DFT results

r2SCAN predicts that MoRu7 [P-6m2, No. 187] has a thermal pressure coefficient along the a axis at 300 K of 5.4 MPa/K, a thermal pressure coefficient along the b axis at 300 K of 5.4 MPa/K and a ∂Pc/∂T at constant strain at 300 K of 7.5 MPa/K. r2SCAN gives SrScTiPt2 [I-4m2, No. 119] a Sr-site Vzz of 4.42 ×10²¹ V/m², an EFG asymmetry (Sr) of 0.00, a Sr quadrupolar coupling constant CQ (absolute value) of 32.6 MHz, a Sr NQR frequency ν_NQR (highest line) of 5.44 MHz, a Sc-site Vzz of 4.33 ×10²¹ V/m² and an EFG asymmetry (Sc) of 0.00. SCAN gives a carbon-on-boron substitution in Pt3B [P6322, No. 182] (1 out of 6) (remark: doubtful: it includes the strain energy of another functional's geometry) a substitutional energy of 2.47 eV. HSE06 gives KAgInF6 [C2, No. 5] a calculated Eg (direct) of 2.88 eV. r2SCAN gives La2CuAl2 [C2/m] a Cu-site Vzz of 1.21 ×10²¹ V/m², an EFG asymmetry (Cu) of 0.95, a Cu quadrupolar coupling constant CQ (absolute value) of 6.45 MHz and a Cu NQR frequency ν_NQR (highest line) of 3.68 MHz. r²SCAN+rVV10 gives (C6H8N4)I2 [C2/m, No. 12] an energy above hull (E_hull) of 240 meV per atom, a cohesive energy Ec of 4.42 eV per atom, a volumetric mass density of 2.62 g cm⁻³ and a formation energy with SOC of -0.062 eV per atom. r²SCAN+rVV10 gives Bi2CdS4 [C2/m, No. 12] an energy above hull (E_hull) of 0.0 meV per atom, a cohesive energy Ec of 3.23 eV per atom, a volumetric mass density of 6.41 g cm⁻³ and a formation energy with SOC of -0.458 eV per atom. PET-OMat-S (machine-learned potential) predicts that an iron-on-cadmium substitution in cadmium cyanamide (CdCN2) [R-3m, No. 166] (1 out of 13) has a substitutional energy of 0.91 eV. r2SCAN gives the (010) surface of AgGaSeS [Cc] a surface energy of 0.39 J/m^2. r²SCAN+rVV10 predicts that Tl4SeI2 [Pbam, No. 55] has a calculated energy band gap of 1.06 eV. r2SCAN gives TaRuPtCu [F-43m, No. 216] an ε2 at 0.5 eV excluding the intraband (Drude) term of 49, an ε2 at 0.75 eV excluding the intraband (Drude) term of 43, an ε2 at 1 eV excluding the intraband (Drude) term of 42, an ε2 at 1.25 eV excluding the intraband (Drude) term of 39, an ε2 at 1.5 eV excluding the intraband (Drude) term of 41 and an ε2 at 2 eV excluding the intraband (Drude) term of 21. r2SCAN gives Ga2GeO4 [Ama2, No. 40] an a-axis electron effective mass of 1.1 m_0, an electron effective mass along [001] of 1.5 m_0 and an electron mass parallel to the b-axis of 1.6 m_0. r2SCAN predicts that Ca2Ti2O5Se2 [C2/m, No. 12] has an average electron effective mass of 0.47 m_0. r2SCAN gives Ru4RhPt [C2/m, No. 12] a real part of the dielectric function at 633 nm of -32 and an imaginary part of the dielectric function at 633 nm of 48. r²SCAN+U predicts that FeOsO4 [P21212, No. 18] has an IR intensity of the strongest mode of 2184 km/mol per formula unit, a ΣI_IR/V (all modes) of 166.65 km/mol per Å³, a strongest IR peak intensity normalized to the sum of all IR intensities of 21 % and a highest Γ-point phonon frequency without LO–TO splitting of 738 cm-1. r2SCAN predicts that Ca5As2OS [Cmc21, No. 36] has an elastic constant C44 of 23.1 GPa, an elastic constant C55 of 45.2 GPa and an elastic constant C66 of 43.9 GPa. HSE06 gives C13H9N3O [Cc] a calculated Eg (direct) of 2.36 eV and a calculated electronic band gap Eg with SOC included of 2.33 eV. r²SCAN+rVV10 predicts that C15H12Cl2O2 [P-1, No. 2] has an energy above hull (E_hull) of 187 meV per atom, a cohesive energy Ec of 5.09 eV per atom and a volumetric mass density of 1.55 g cm⁻³. PBEsol predicts that BaPdO3 [P63/mmc] has a calculated Eg (direct) of 1.668 eV. r²SCAN+rVV10 gives Rb3UPu3S8 [R-3m] an average electron effective mass of 7.60 m_0. r²SCAN+rVV10 predicts that Ca4PuSe5 [I4/mmm] has a volume of 25.8 A^3/atom. r2SCAN predicts that Na3PaNp3S8 [R-3m, No. 166] has a density of states effective mass for electrons of 0.89 m_0, an electron effective density of states (Nc) at 300 K of 2.1e+19 cm⁻³, a spacing of the two lowest conduction bands in the spin channel of the CBM of 0.10 eV, a separation between Ec↑ and Ec↓ of 0.50 eV, a mh* of 23 m_0 and a DOS effective mass m*_DOS (holes) of 7.4 m_0. r²SCAN+rVV10 gives C3H10NO3P [P21] a mean Bader charge on carbon atoms of -0.10 e, a mean Bader charge on hydrogen atoms of 0.24 e, a mean Bader charge on phosphorus atoms of 3.66 e, a mean Bader charge on oxygen atoms of -1.52 e and a mean Bader charge on nitrogen atoms of -1.18 e. DD-RSH-CAM gives a tellurium-on-zinc antisite defect in zinc telluride (ZnTe) a (2-/-) CTL above the VBM of 1.71 eV and a (2-/-) CTL below the CBM of 1.09 eV. HSE06 gives Na2Ba6Si4O15 [P21/c, No. 14] a calculated Eg (direct) of 6.02 eV and a calculated electronic band gap Eg with SOC included of 5.93 eV. r²SCAN+D3 predicts that Heusler Pd2ZrAl [Fm-3m, No. 225] has a ΔHf of -0.83 eV per atom. PBEsol predicts that ordered ZnS0.4Se0.2Te0.4 [R3m, No. 160] (uniaxially strained by +1.5% along [1-100], zero transverse strain) (remark: without LO-TO splitting) has a highest-frequency Γ mode without LO–TO splitting of 319 cm-1. r2SCAN gives Nb2Ru5Ge [Pbam, No. 55] a mean Bader charge on niobium atoms of 1.36 e, a mean Bader charge on ruthenium atoms of -0.55 e and a mean Bader charge on germanium atoms of 0.04 e. r²SCAN with spin–orbit coupling predicts that dibarium silicide (Ba2Si) [Fm-3m, No. 225] has a magnitude of the valence-band spin splitting of 0.00 meV, a valence-band spin-splitting constant of 0.00 eV Å, a SOC-induced conduction-band spin splitting of 0.00 meV and a spin-splitting coefficient α for conduction electrons of 0.00 eV Å. r²SCAN+D3(BJ) predicts that tetradymite-type Bi2Te2Se [R-3m, No. 166] (+3% [1-100] uniaxial strain) has a softest optical mode frequency at q = 0 (negative if unstable) of 35.84 cm-1. r2SCAN predicts that SrPt3Al5 [Cmcm, No. 63] has a density of electronic states at εF of 0.36 per eV per atom. r2SCAN predicts that La3Au2Ga4 [C2/m, No. 12] has an ε2 at 3 eV excluding the intraband (Drude) term of 13 and an ε2 at 5 eV excluding the intraband (Drude) term of 9.3.